| Compound | Symmetry | Theory | Remark | Net magnetic moment [μB/formula unit] |
|---|---|---|---|---|
| NaCoC2O6 | R3, rhombohedral | r²SCAN | - | 0.00 |
| half-Heusler LiMgSb | F-43m | HSEsol | - | 0.00 |
| W4TiC5 | P-6m2, hexagonal | r²SCAN | - | 0.00 |
| CdHgTe2 | Pbam, orthorhombic | HSE06+D3 | - | 0.00 |
| MgKBr3 | Pm-3m, cubic | r²SCAN | - | 0.00 |
| Zr2KTe4 | R-3m, rhombohedral | optB86b-vdW | - | 0.00 |
| ZrTeO4 | P21/c, monoclinic | r²SCAN+rVV10 | - | 0.00 |
| LiRb5C36F6 | Pm, monoclinic | r²SCAN+rVV10 | - | 0.00 |
| BiSb3Te6 | R3m, rhombohedral | r²SCAN+rVV10 | - | 0.00 |
| Ni3Pd2 | C2/m, monoclinic | GGA-PBE | another spin order may be lower | 2.74 |
| TlCs2As5S9 | P1, triclinic | r²SCAN | - | 0.00 |
| HgRh2Mg3 | P-3m1, trigonal | r²SCAN | - | 0.00 |
| RuSrTeO6 | P312, trigonal | HISS | other calculations of this phase find no net moment | 2.00 |
| ZnLi2SiTe4 | I-42m, tetragonal | r²SCAN | - | 0.00 |
| Al7Co2Fe2 | C2/m, monoclinic | LDA | - | 3.21 |
| cubic double perovskite OsCaBa2O6 | - | r²SCAN | the magnetic order is undecided | 2.0 |